First-principles data

C4HAs5 (space group P21/c)
functional: PET-OMAD-S+D3(BJ) (machine-learned potential)
remark: without LO-TO splitting
highest Γ-point phonon frequency: 2966 cm-1

ThPaSbN2 (space group I4mm)
functional: r2SCAN
number of 2p electrons per nitrogen atom in filled states: 3.7
mean energy of the filled nitrogen 2p states measured from the valence band edge: -3.78 eV

Sc3Mg2Co (space group Cmmm)
functional: r2SCAN
incompressibility: 50 GPa

monoclinic Sn2BaCs2Te4 (space group C2/m), neutral tin vacancy, 27-atom cell, from the pure elements
functional: r2SCAN+rVV10
E_form: 1.96 eV

orthorhombic In2CdCl4 (space group Pbam)
functional: r2SCAN+rVV10
second-order elastic constant C44: 9.5 GPa
second-order elastic constant C55: 11.9 GPa
second-order elastic constant C66: 12.2 GPa

orthorhombic Ti4C2As (space group Cmcm)
functional: r2SCAN
N_3d(E_F) of Ti in states/(eV·Ti atom): 0.58
N_2p(E_F) of C in states/(eV·C atom): 0.049
N_4s(E_F) of As in states/(eV·As atom): 0.003
N_4p(E_F) of As in states/(eV·As atom): 0.033

P-3m1 La2O3(0001)/P6_3/mmc BN(0001) stack
functional: r2SCAN+rVV10
work of separation (WoS): 0.376 J m-2
shortest interatomic distance across the interface: 3.03 Å
interfacial dipole shift: 0.388 eV

rhombohedral BiGdO3 (space group R-3)
functional: r2SCAN
formation enthalpy: -2.45 eV per atom

LaPdAl4 (space group Pmma)
functional: r2SCAN
DOS(E_F): 0.45 per eV per atom

monoclinic AgCeCl6 (space group C2/m)
functional: r2SCAN+rVV10
m_h* (∥ b): 1.6 mₑ
effective mass of holes in the a direction: 7.3 mₑ

trigonal VInCsBr6 (space group P312)
functional: HSE06
calculated minimum direct energy gap: 2.61 eV

PtS2 (space group R-3m)
functional: r2SCAN+rVV10
electric field gradient (EFG) V_zz at sulfur nuclei: -6.01 ×10²¹ V/m²
EFG asymmetry parameter η at the S site: 0.00
S quadrupolar coupling constant C_Q (absolute value): 10.1 MHz
frequency of the uppermost S NQR line: 5.04 MHz

trigonal VTe2 (space group P-3m1)
functional: mBEEF
remark: doubtful: the cells may be in different spin or electronic states, so their differences needn't come from the stated change
total magnetic moment per atom: 0.43 μ_B/atom

NaTiS2 (space group P-3m1)
functional: revTPSS
mean density of states in a window of roughly ±0.2 eV centred on E_F: 0.592 states/eV per atom
average electron speed at the Fermi level: 3.207 10⁵ m/s

tetragonal InPd4La2Si3 (space group P-4m2)
functional: r2SCAN
absorption cross section per particle volume (C_abs/V) for a small sphere immersed in water, 400 to 700 nm: 26 μm²/μm³
absorption cross section per particle volume (C_abs/V) for a small sphere immersed in water, 700 to 1350 nm: 7.1 μm²/μm³

ZnIn2Te2Se2 (space group P1), at 600 K
functional: r2SCAN+rVV10
3rd-order/2nd-order force ratio in percent for thermal displacements with classical statistics: 28
% of heat-carrying phonon scattering from 4ph processes: 16
percentage contribution of tunneling to thermal conductivity: 4